Simulation summary

Q: What does r2SCAN with HSE06 band edges give for the Li_i defect in o-hafnia (#29) (remark: further charges may be stable)?
A: The unpaired electron count at charge +1 is 0.00 and the unpaired electron count at charge 0 is 1.

Q: What does r2SCAN with HSE06 band edges give for interstitial Be in ZnBe3Te4 (P-43m) (remark: further charges may be stable)?
A: The unpaired electron count at charge +2 is 0.00, the unpaired electron count at charge +1 is 1 and the unpaired electron count at charge 0 is 0.00.

Task: estimate the r2SCAN with HSE06 band edges result for the V_Si defect in MgAl2SiN4 (#121) (remark: further charges may be stable).
Answer: unpaired electron count at charge +4 0.00, unpaired electron count at charge +3 1, unpaired electron count at charge +2 0.00, unpaired electron count at charge -1 3, unpaired electron count at charge -2 2 and unpaired electron count at charge -3 1

Q: What does r2SCAN with HSE06 band edges give for the O_N defect in LiBa2ReN4 (#11) (2e Wyckoff site, (x, y, z) = (0.37, 0.25, 0.03)) (remark: further charges may be stable)?
A: The unpaired electron count at charge +1 is 0.00 and the unpaired electron count at charge 0 is 1.

Q: What does r2SCAN with HSE06 band edges give for the K_Ba defect in NiAs-type barium monoxide?
A: The unpaired electron count at charge +1 is 0.00, the unpaired electron count at charge 0 is 1 and the unpaired electron count at charge -1 is 0.00.

Q: What does r2SCAN with HSE06 band edges give for the H_i defect in titanium pyroarsenate (#15)?
A: The unpaired electron count at charge +1 is 0.00, the unpaired electron count at charge 0 is 1 and the unpaired electron count at charge -1 is 0.00.

Q: What does r2SCAN with HSE06 band edges give for the V_Te defect in γ-tellurium dioxide (#19)?
A: The unpaired electron count at charge +2 is 0.00, the unpaired electron count at charge +1 is 1, the unpaired electron count at charge 0 is 2 and the unpaired electron count at charge -4 is 0.00.

Task: estimate the r2SCAN with HSE06 band edges result for the V_N defect in Ba3NF3 (#11) (remark: further charges may be stable).
Answer: unpaired electron count at charge +3 0.00, unpaired electron count at charge +2 1 and unpaired electron count at charge +1 0.00

Task: estimate the r2SCAN with HSE06 band edges result for the Cr_i defect in hawleyite (cadmium sulphide) (remark: further charges may be stable).
Answer: unpaired electron count at charge +3 3, unpaired electron count at charge +2 4 and unpaired electron count at charge +1 5

Task: estimate the r2SCAN+rVV10 with HSE06 band edges result for the Vac_O defect in vanadium(V) oxide (#63) (8f site at (0, 0.25, 0.57)) (remark: further charges may be stable; From another starting structure this defect rearranged the whole cell, so a lower form exists, its energies are upper limits, and its levels may be wrong).
Answer: unpaired electron count at charge +2 0.00 and unpaired electron count at charge +1 1

Q: What does r2SCAN with HSE06 band edges give for K on Ba's site in BaGeSi3O9 (P-6c2) (remark: further charges may be stable)?
A: The unpaired electron count at charge 0 is 1 and the unpaired electron count at charge -1 is 0.00.

Task: estimate the r2SCAN with HSE06 band edges result for the O_i defect in brannerite-type zinc metavanadate.
Answer: unpaired electron count at charge +4 0.00, unpaired electron count at charge +3 1, unpaired electron count at charge +2 0.00, unpaired electron count at charge +1 1, unpaired electron count at charge 0 0.00 and unpaired electron count at charge -2 0.00

Task: estimate the r2SCAN with HSE06 band edges result for the Al_Si defect in kyanite (Al2SiO5) (#2) (2i site at (0.31, 0.29, 0.67)) (remark: further charges may be stable).
Answer: unpaired electron count at charge 0 1 and unpaired electron count at charge -1 0.00

Task: estimate the r2SCAN with HSE06 band edges result for the Mg_Y defect in alpha-yttrium sulfide fluoride (remark: further charges may be stable).
Answer: unpaired electron count at charge 0 1 and unpaired electron count at charge -1 0.00

Task: estimate the r2SCAN with HSE06 band edges result for the Ba_Zn defect in Ba2ZnN2 (#139).
Answer: unpaired electron count at charge +1 1 and unpaired electron count at charge 0 0.00

Task: estimate the r2SCAN with HSE06 band edges result for the N_Te defect in SrCuTeF (#129).
Answer: unpaired electron count at charge 0 1 and unpaired electron count at charge -1 0.00

Task: estimate the r2SCAN with HSE06 band edges result for the Cr_i defect in ceria (cerium dioxide) (remark: further charges may be stable).
Answer: unpaired electron count at charge +6 0.00, unpaired electron count at charge +5 1, unpaired electron count at charge +4 2, unpaired electron count at charge +3 3 and unpaired electron count at charge +2 0.00

Task: estimate the r2SCAN with HSE06 band edges result for the K_Ba defect in Ba4Sn3O10 (#139) (4e Wyckoff site, (x, y, z) = (0, 0, 0.3)).
Answer: unpaired electron count at charge 0 1 and unpaired electron count at charge -1 0.00

Q: What does r2SCAN with HSE06 band edges give for the V_Ba defect in Ba4Nb2TeO12 (#160) (Wyckoff position 3a (0, 0, 0.15))?
A: The unpaired electron count at charge +2 is 2, the unpaired electron count at charge +1 is 1, the unpaired electron count at charge 0 is 0.00, the unpaired electron count at charge -1 is 1 and the unpaired electron count at charge -2 is 0.00.

Q: What does r2SCAN+rVV10 with HSE06 band edges give for the Fe_Mg defect in CaMg2Bi2 (#164)?
A: The unpaired electron count at charge +1 is 5, the unpaired electron count at charge 0 is 4 and the unpaired electron count at charge -1 is 3.

Task: estimate the r2SCAN with HSE06 band edges result for the Fe_Sc defect in rock-salt scandium mononitride.
Answer: unpaired electron count at charge +2 3, unpaired electron count at charge +1 4 and unpaired electron count at charge 0 5

Task: estimate the r2SCAN with HSE06 band edges result for the Al_Mg defect in magnesium aluminum oxide (#63).
Answer: unpaired electron count at charge +1 0.00, unpaired electron count at charge 0 1 and unpaired electron count at charge -1 0.00

Task: estimate the r2SCAN with HSE06 band edges result for the Li_Sr defect in Sr3(BO3)P (#194) (Wyckoff 4f, x = 1/3, y = 2/3, z = 0.6) (remark: further charges may be stable).
Answer: unpaired electron count at charge 0 1 and unpaired electron count at charge -1 0.00

Q: What does r2SCAN with HSE06 band edges give for the Hf_La defect in pyrochlore lanthanum hafnium oxide (#227)?
A: The unpaired electron count at charge +1 is 0.00, the unpaired electron count at charge 0 is 1, the unpaired electron count at charge -2 is 1 and the unpaired electron count at charge -3 is 0.00.